When S4Y2Zn thiospinel is calculated with HSE06 + spin-orbit coupling, the intrinsic Seebeck coefficient at 900 K is -527 μV/K.
When MgHg2CdSe4 in I-42m is calculated with HSE06 + spin-orbit coupling, the Seebeck tensor component S_aa at 600 K without doping is -664 μV/K, the Seebeck tensor component S_aa at 900 K without doping is -434 μV/K, the intrinsic S_cc(600 K) is -671 μV/K and the intrinsic S_cc(900 K) is -440 μV/K.
When La4S4Te3 in C2/m is calculated with r2SCAN + spin-orbit coupling, the intrinsic Seebeck coefficient along the direction of highest electrical conductivity at 900 K is -1016 μV/K.
We ran r2SCAN + spin-orbit coupling on CdHg2SSe2 in Cmc21 (remark: The undoped crystal's own electrons and holes change the coefficient by 10 μV/K or more up to 10¹⁹ per cm³ at 300 K, up to 10¹⁹ at 600 K and up to 10²⁰ at 900 K, and the second set's often at heavier doping and lower temperature too. Those values, of which some even have their sign reversed, hang on the gap, and on giving electrons and holes the same relaxation time. r2SCAN usually makes a gap too narrow. HSE06 gives these bands a gap of 0.54 eV) and found that its intrinsic S_cc(300 K) is -141 μV/K, its intrinsic S_cc(600 K) is -113 μV/K and its intrinsic S_cc(900 K) is -100 μV/K.
We ran r2SCAN + spin-orbit coupling on BeCu2S4Si in I-42m and found that its intrinsic Seebeck coefficient at 900 K is -382 μV/K.
We ran r2SCAN + spin-orbit coupling on Ag3SiP7 in P21/m (remark: The undoped crystal's own electrons and holes change the coefficient by 10 μV/K or more up to 10¹⁸ per cm³ at 600 K and up to 10¹⁹ at 900 K, and the second set's often at heavier doping and lower temperature too. Those values hang on the gap, and on giving electrons and holes the same relaxation time. r2SCAN usually makes a gap too narrow. HSE06 gives these bands a gap of 0.96 eV) and found that its intrinsic Seebeck coefficient at 300 K is -220 μV/K, its intrinsic Seebeck coefficient at 600 K is -110 μV/K and its intrinsic Seebeck coefficient at 900 K is -65 μV/K.
We ran r2SCAN + spin-orbit coupling on Ag2AsCuS4 in I-4 (remark: The undoped crystal's own electrons and holes change the coefficient by 10 μV/K or more up to 10¹⁸ per cm³ at 600 K and up to 10¹⁹ at 900 K, and the second set's often at heavier doping and lower temperature too. Those values, of which some even have their sign reversed, hang on the gap, and on giving electrons and holes the same relaxation time. r2SCAN usually makes a gap too narrow. HSE06 gives these bands a gap of 1.34 eV) and found that its intrinsic Seebeck coefficient at 300 K is -662 μV/K, its intrinsic Seebeck coefficient at 600 K is -297 μV/K and its intrinsic Seebeck coefficient at 900 K is -177 μV/K.
When Ag2BaO4 in I41/a is calculated with r2SCAN + spin-orbit coupling (remark: The undoped crystal's own electrons and holes change the coefficient by 10 μV/K or more up to 10¹⁹ per cm³ at 900 K, and the second set's often at heavier doping and lower temperature too. Those values hang on the gap, and on giving electrons and holes the same relaxation time. r2SCAN usually makes a gap too narrow; The holes are so heavy that they may hop rather than move in bands, which the calculation assumes), the Seebeck tensor component S_aa at 600 K without doping is 436 μV/K, the Seebeck tensor component S_aa at 900 K without doping is 247 μV/K, the intrinsic S_cc(600 K) is 46 μV/K and the intrinsic S_cc(900 K) is 30 μV/K.
We ran HSE06 + spin-orbit coupling on Se2Sr in I4/mcm and found that its intrinsic Seebeck coefficient at 900 K is -67 μV/K.
We ran r2SCAN + spin-orbit coupling on 6R-lead diiodide and found that its Seebeck tensor component S_aa at 900 K without doping is -585 μV/K and its intrinsic S_cc(900 K) is 1161 μV/K.
When ordered In0.75Al0.25Sb in I-42m is calculated with r2SCAN + spin-orbit coupling (remark: The undoped crystal's own electrons and holes change the coefficient by 10 μV/K or more up to 10¹⁸ per cm³ at 600 K and up to 10¹⁹ at 900 K, and the second set's often at heavier doping and lower temperature too. Those values, of which some even have their sign reversed, hang on the gap, and on giving electrons and holes the same relaxation time. r2SCAN usually makes a gap too narrow. HSE06 gives these bands a gap of 0.64 eV), the Seebeck tensor component S_aa at 300 K without doping is -521 μV/K, the Seebeck tensor component S_aa at 600 K without doping is -259 μV/K, the Seebeck tensor component S_aa at 900 K without doping is -205 μV/K, the intrinsic S_cc(300 K) is -502 μV/K, the intrinsic S_cc(600 K) is -243 μV/K and the intrinsic S_cc(900 K) is -174 μV/K.
We ran HSE06 + spin-orbit coupling on BiInSe3 in Cmc21 and found that its intrinsic Seebeck coefficient at 600 K is -354 μV/K and its intrinsic Seebeck coefficient at 900 K is -237 μV/K.
We ran r2SCAN + spin-orbit coupling on ZrRu3C in Pm-3m (remark: The undoped crystal's own electrons and holes change the coefficient by 10 μV/K or more up to 10²¹ per cm³ at 300 K, up to 10²¹ at 600 K and up to 10²¹ at 900 K, and the second set's often at heavier doping and lower temperature too. Those values hang on the overlap, and on giving electrons and holes the same relaxation time. r2SCAN can close a real gap. HSE06 gives these bands no gap) and found that its intrinsic Seebeck coefficient at 300 K is 0 μV/K, its intrinsic Seebeck coefficient at 600 K is 1 μV/K and its intrinsic Seebeck coefficient at 900 K is 2 μV/K.
We ran r2SCAN + spin-orbit coupling on indium sulphide in I41/amd and found that its Seebeck tensor component S_aa at 900 K without doping is -624 μV/K and its intrinsic S_cc(900 K) is -784 μV/K.
When CuAu-ordered GaAs0.5P0.5 in P-4m2 is calculated with r2SCAN + spin-orbit coupling, the intrinsic Seebeck coefficient at 900 K is -210 μV/K.
When Re2SbO6 in C2/c is calculated with HSE06 + spin-orbit coupling, the intrinsic Seebeck coefficient at 300 K is -4 μV/K, the intrinsic Seebeck coefficient at 600 K is -7 μV/K and the intrinsic Seebeck coefficient at 900 K is -5 μV/K.
We ran r2SCAN + spin-orbit coupling on IrNbSn in F-43m (remark: The undoped crystal's own electrons and holes change the coefficient by 10 μV/K or more up to 10¹⁸ per cm³ at 600 K and up to 10¹⁹ at 900 K, and the second set's often at heavier doping and lower temperature too. Those values, of which some even have their sign reversed, hang on the gap, and on giving electrons and holes the same relaxation time. HSE06 gives these bands a gap of 1.24 eV) and found that its intrinsic Seebeck coefficient at 600 K is -337 μV/K and its intrinsic Seebeck coefficient at 900 K is -212 μV/K.
We ran HSE06 + spin-orbit coupling on 2H-copper indium oxide and found that its Seebeck tensor component S_aa at 900 K without doping is -539 μV/K and its intrinsic S_cc(900 K) is -865 μV/K.
When pyrite-type PtBi2 in Pa-3 is calculated with r2SCAN + spin-orbit coupling (remark: The undoped crystal's own electrons and holes change the coefficient by 10 μV/K or more up to 10²¹ per cm³ at 300 K, up to 10²¹ at 600 K and up to 10²¹ at 900 K, and the second set's often at heavier doping and lower temperature too. Those values hang on the overlap, and on giving electrons and holes the same relaxation time. HSE06 gives these bands no gap), the intrinsic Seebeck coefficient at 300 K is 9 μV/K, the intrinsic Seebeck coefficient at 600 K is 12 μV/K and the intrinsic Seebeck coefficient at 900 K is 3 μV/K.
We ran r2SCAN + spin-orbit coupling on RbSc5Te8 in C2/m (remark: The undoped crystal's own electrons and holes change the coefficient by 10 μV/K or more up to 10¹⁹ per cm³ at 600 K and up to 10¹⁹ at 900 K, and the second set's often at heavier doping and lower temperature too. Those values hang on the gap, and on giving electrons and holes the same relaxation time. r2SCAN usually makes a gap too narrow. HSE06 gives these bands a gap of 0.71 eV) and found that its intrinsic Seebeck coefficient along the direction of highest electrical conductivity at 300 K is 273 μV/K, its intrinsic Seebeck coefficient along the direction of highest electrical conductivity at 600 K is 95 μV/K, its intrinsic Seebeck coefficient along the direction of highest electrical conductivity at 900 K is 42 μV/K, its thermoelectric power of the undoped crystal along its second-best conducting axis at 300 K is 241 μV/K, its thermoelectric power of the undoped crystal along its second-best conducting axis at 600 K is 199 μV/K and its thermoelectric power of the undoped crystal along its second-best conducting axis at 900 K is 167 μV/K.
We ran r2SCAN + spin-orbit coupling on CrB-type vanadium monoboride in Cmcm (remark: The undoped crystal's own electrons and holes change the coefficient by 10 μV/K or more up to 10²¹ per cm³ at 300 K, up to 10²¹ at 600 K and up to 10²¹ at 900 K, and the second set's often at heavier doping and lower temperature too. Those values, of which some even have their sign reversed, hang on the overlap, and on giving electrons and holes the same relaxation time. r2SCAN can close a real gap. HSE06 gives these bands no gap) and found that its Seebeck tensor component S_aa at 300 K without doping is -14 μV/K, its Seebeck tensor component S_aa at 600 K without doping is -24 μV/K, its Seebeck tensor component S_aa at 900 K without doping is -29 μV/K, its Seebeck coefficient S_b of the undoped material at 300 K is -25 μV/K, its Seebeck coefficient S_b of the undoped material at 600 K is -42 μV/K and its Seebeck coefficient S_b of the undoped material at 900 K is -52 μV/K.
We ran r2SCAN + spin-orbit coupling on RbY2CuS4 in Cmcm (remark: The undoped crystal's own electrons and holes change the coefficient by 10 μV/K or more up to 10¹⁸ per cm³ at 900 K, and the second set's often at heavier doping and lower temperature too. Those values hang on the gap, and on giving electrons and holes the same relaxation time. r2SCAN usually makes a gap too narrow) and found that its intrinsic Seebeck coefficient at 600 K is -538 μV/K and its intrinsic Seebeck coefficient at 900 K is -419 μV/K.
We ran r2SCAN + spin-orbit coupling on ZnInAlTe3Se in P1 and found that its intrinsic Seebeck coefficient along the direction of highest electrical conductivity at 900 K is 32 μV/K, its thermoelectric power of the undoped crystal along its second-best conducting axis at 900 K is -198 μV/K and its intrinsic thermopower along the third most conductive direction at 900 K is -316 μV/K.
When θ-tantalum mononitride in P-6m2 is calculated with r2SCAN + spin-orbit coupling (remark: The undoped crystal's own electrons and holes change the coefficient by 10 μV/K or more up to 10¹⁹ per cm³ at 300 K, up to 10²⁰ at 600 K and up to 10²⁰ at 900 K, and the second set's often at heavier doping and lower temperature too. Those values hang on the overlap, and on giving electrons and holes the same relaxation time. r2SCAN can close a real gap. HSE06 gives these bands no gap), the Seebeck tensor component S_aa at 300 K without doping is 7 μV/K, the Seebeck tensor component S_aa at 600 K without doping is 29 μV/K, the Seebeck tensor component S_aa at 900 K without doping is 46 μV/K, the intrinsic S_cc(300 K) is 36 μV/K, the intrinsic S_cc(600 K) is 57 μV/K and the intrinsic S_cc(900 K) is 66 μV/K.
When CuIn5S4Se4 in P-42m is calculated with r2SCAN + spin-orbit coupling (remark: The undoped crystal's own electrons and holes change the coefficient by 10 μV/K or more up to 10¹⁹ per cm³ at 600 K and up to 10²⁰ at 900 K, and the second set's often at heavier doping and lower temperature too. Those values, of which some even have their sign reversed, hang on the gap, and on giving electrons and holes the same relaxation time. r2SCAN usually makes a gap too narrow. HSE06 gives these bands a gap of 1.34 eV; The holes are so heavy that they may hop rather than move in bands, which the calculation assumes), the Seebeck tensor component S_aa at 600 K without doping is -438 μV/K, the Seebeck tensor component S_aa at 900 K without doping is -291 μV/K, the intrinsic S_cc(600 K) is -455 μV/K and the intrinsic S_cc(900 K) is -302 μV/K.
When Na2O4Os in P-62m is calculated with r2SCAN + spin-orbit coupling (remark: The undoped crystal's own electrons and holes change the coefficient by 10 μV/K or more up to 10¹⁹ per cm³ at 600 K and up to 10²⁰ at 900 K, and the second set's often at heavier doping and lower temperature too. Those values hang on the gap, and on giving electrons and holes the same relaxation time. r2SCAN usually makes a gap too narrow. HSE06 gives these bands a gap of 1.79 eV), the Seebeck tensor component S_aa at 300 K without doping is 244 μV/K, the intrinsic S_cc(300 K) is 927 μV/K, the intrinsic S_cc(600 K) is 532 μV/K and the intrinsic S_cc(900 K) is 396 μV/K.
When AlBa3P3 in Cmce is calculated with HSE06 + spin-orbit coupling, the intrinsic Seebeck coefficient at 900 K is -241 μV/K.
We ran HSE06 + spin-orbit coupling on antifluorite magnesium methanide and found that its intrinsic Seebeck coefficient at 900 K is -396 μV/K.
We ran r2SCAN + spin-orbit coupling on Ag2HgSe3SiTe in Cm (remark: The undoped crystal's own electrons and holes change the coefficient by 10 μV/K or more up to 10¹⁹ per cm³ at 600 K and up to 10²⁰ at 900 K, and the second set's often at heavier doping and lower temperature too. Those values, of which some even have their sign reversed, hang on the gap, and on giving electrons and holes the same relaxation time. r2SCAN usually makes a gap too narrow. HSE06 gives these bands a gap of 0.81 eV) and found that its intrinsic Seebeck coefficient along the direction of highest electrical conductivity at 300 K is -223 μV/K, its intrinsic Seebeck coefficient along the direction of highest electrical conductivity at 600 K is -83 μV/K, its intrinsic Seebeck coefficient along the direction of highest electrical conductivity at 900 K is -61 μV/K, its thermoelectric power of the undoped crystal along its second-best conducting axis at 300 K is -447 μV/K, its thermoelectric power of the undoped crystal along its second-best conducting axis at 600 K is -227 μV/K and its thermoelectric power of the undoped crystal along its second-best conducting axis at 900 K is -205 μV/K.
When Mo2SSe2Te in P3m1 is calculated with r2SCAN + spin-orbit coupling (remark: The undoped crystal's own electrons and holes change the coefficient by 10 μV/K or more up to 10²⁰ per cm³ at 300 K, up to 10²⁰ at 600 K and up to 10²¹ at 900 K, and the second set's often at heavier doping and lower temperature too. Those values hang on the overlap, and on giving electrons and holes the same relaxation time. r2SCAN can close a real gap. HSE06 gives these bands no gap), the Seebeck tensor component S_aa at 300 K without doping is 24 μV/K, the Seebeck tensor component S_aa at 600 K without doping is 12 μV/K and the Seebeck tensor component S_aa at 900 K without doping is 2 μV/K.
We ran r2SCAN + spin-orbit coupling on AgBiP2S6 in P-1 (remark: The undoped crystal's own electrons and holes change the coefficient by 10 μV/K or more up to 10¹⁸ per cm³ at 900 K, and the second set's often at heavier doping and lower temperature too. Those values hang on the gap, and on giving electrons and holes the same relaxation time. r2SCAN usually makes a gap too narrow. HSE06 gives these bands a gap of 1.56 eV) and found that its intrinsic Seebeck coefficient at 600 K is -440 μV/K and its intrinsic Seebeck coefficient at 900 K is -264 μV/K.
When Se2TeZn3 in Cc is calculated with r2SCAN + spin-orbit coupling, the intrinsic Seebeck coefficient at 900 K is -617 μV/K.